DFT results

compound; space group; system; method; remark; result
TaSb₂; C2/m; -; r2SCAN; -; elastic modulus c46 9.8 GPa
CuCrP₂Se₆; C2; (001) surface plane, 3 Se termination above P; r2SCAN+rVV10; -; surface energy σ 0.1 J m⁻²
CoPSe; Pca2₁; -; r2SCAN; -; "Pugh ratio (K/G) 1.19; longitudinal sound velocity vL 6.84 km/s; transverse sound velocity 4.31 km/s; mean sound velocity vm 4.74 km/s; θ_Debye 579 K; theoretical minimum κL 1.4 W/(m K)"
Nb₁.₂₈₆Hf₃.₇₁₄Te₄; I4/m; randomly mixed alloy; r2SCAN; -; atomic volume 24 Å³ per atom
Ru₂WAl; P4/mmm; -; r2SCAN; -; worst-axis resistivity scaling figure of merit ρ0 × λ 46.3 ×10⁻¹⁶ Ω m²
Sr₃Pd₂Al₉; Immm; -; r2SCAN; -; "ħω_p 3.21 eV; rms band velocity at the Fermi level 4.53 ×10⁵ m/s; ρ·λ 23.8 ×10⁻¹⁶ Ω m²; smallest principal plasma frequency 2.87 eV; max. plasma freq. 3.78 eV; product of resistivity and electron mean free path along the most favourable axis 19.1 ×10⁻¹⁶ Ω m²"
zeta-V₄C₃; -; -; r2SCAN; -; "optical dielectric constant (real part, 633 nm) 0.00; imaginary permittivity ε″ at 633 nm 28"
AgHf₂TeO₈; Cmmm; -; HSE06; -; "largest unsigned sphere-projected magnetic moment among silver sites 0.54 Bohr magnetons; largest unsigned sphere-projected magnetic moment among oxygen sites 0.10 Bohr magnetons"
CuHf₂F₁₁; C2/c; -; r2SCAN; -; elastic modulus c46 -5.2 GPa
Tl₂VSe₂F; P2₁/m; -; r2SCAN; -; net magnetization 0.3 μ_B/atom
MnCoGe; P-62m; -; r2SCAN; -; DOS at EF 0.43 per eV per atom
CaCrF₅; Immm; -; r2SCAN+U; -; "conduction-band effective mass along a 0.56 m_0; conduction-band effective mass along b 7.9 m_0"
B33 TiNi; Cmcm; (001) surface, ending in TiNi over TiNi; r2SCAN; -; "surface relaxation Δz of the outer Ti atoms (relative to the slab center, outward positive) -0.12 Å; surface relaxation Δz of the outer Ni atoms (relative to the slab center, outward positive) -0.08 Å"
NdMoO4Br; P-1; Zr on Nd's site, site 2i at 0.1 0.36 0.23, in the growth that favours it most; r2SCAN with HSE06 band edges; further charges may be stable; formation energy with the Fermi level at midgap 1.44 eV
Mg₂HfIn; P4/mmm; -; r2SCAN; -; "ħω_p 4.40 eV; rms band velocity at the Fermi level 6.24 ×10⁵ m/s; ρ·λ 17.3 ×10⁻¹⁶ Ω m²; smallest principal plasma frequency 4.33 eV; max. plasma freq. 4.43 eV; product of resistivity and electron mean free path along the most favourable axis 16.8 ×10⁻¹⁶ Ω m²"
CdB₂O₄; I4/m; uniaxial [001] strain of -2.4%; GLLB-SC; -; computed electronic band gap 4.9 eV
La₂MoO₆; I4₁/acd; -; r2SCAN; -; conduction-band effective mass 3.20 m_0
La₃Fe₂C₆; P2₁/m; -; r2SCAN; -; bulk modulus K 88 GPa
CrGe₂; Pnma; -; r2SCAN; -; atomic volume 16 Å³ per atom
Ba3NiRu2O9; P-3m1; -; HSE06; -; computed electronic band gap 2.5 eV
BeZnSi2P4; I-4; Al on Be's site, in the growth that favours it most; r2SCAN with HSE06 band edges; -; "defect formation energy at the valence band maximum (q = +1) -1.02 eV; defect formation energy at the valence band maximum (q = 0) 0.90 eV"
V₂Mo₃; R-3m; -; r2SCAN; -; DOS at EF 0.57 per eV per atom
RbAg₂VS₄; Ama2; -; r2SCAN+rVV10; -; "V quadrupolar coupling constant CQ (absolute value) 1.78 MHz; highest NQR transition frequency for V 0.365 MHz"
Bi₂Sb₄O₈Te; P-1; -; r2SCAN+D4; -; conduction-band effective mass 0.64 m_0